BaBiHfO6Sc in F-43m, cubic by r2SCAN => unit-cell volume (Z = 4) 559.2 Å³